Computed values

PBEsol+D3 predicts that Hg2Pb2Se3Te (R3m) has a unit cell volume (hexagonal axes) of 806.4 Å³ and a number of formula units Z of 3. rigid-ion Morse (force field) predicts that ordered Ge0.25Si0.75O2 (R3m) has a unit cell volume (hexagonal axes) of 645.8 Å³ and a number of atoms in the cell of 36. PET-OMAD-S (machine-learned potential) predicts that wurtzite GaN (P63mc) has a unit cell volume (4 atoms) of 45.51 Å³. PET-MAD-S 1.6 (machine-learned potential) predicts that α-Bi2Mg3 (P-3m1) has a unit cell volume (5 atoms) of 139.8 Å³.